We ran r2SCAN meta-GGA on Sr2Mn4GeP3 (C2/m) and found that its unit cell volume (40 atoms) is 793.6 Å³.

When Ge$_{3}$Si$_{2}$Sn$_{3}$ (P3m1) is calculated with PET-OMat-S (machine-learned potential), the cell volume is 218.4 Å³ and the number of atoms in the cell is 8.

We ran HSE06 hybrid DFT on Ag$_{7}$Cr$_{8}$CuHf$_{8}$S$_{32}$ (Fmm2) and found that its unit-cell volume (224 atoms) is 4558 Å³ and its volume per atom is 20.35 Å³.

When Ag$_{3}$Pt (Pm$\bar{3}$m) is calculated with DFT-LDA, the volume of the conventional unit cell (Z = 1) is 62.61 Å³.

We ran r²SCAN+rVV10 on As$_{3}$Ba (C2/m) and found that its conventional cell volume is 439.0 Å³ and its number of formula units Z is 4.

When CaO$_{2}$Sr (R$\bar{3}$m) is calculated with CHGNet 0.3.0 (machine-learned potential), the unit-cell volume (hexagonal axes) is 190.4 Å³ and the number of atoms in the cell is 12.

When GeScTe$_{3}$ (P2$_{1}$/m) is calculated with r²SCAN+rVV10, the conventional cell volume (10 atoms) is 296.7 Å³ and the volume per atom is 29.67 Å³.

We ran r2SCAN meta-GGA on Au$_{2}$InSi$_{3}$Sn$_{2}$ (P3m1) and found that its volume of the conventional unit cell is 365.1 Å³ and its number of formula units Z is 2.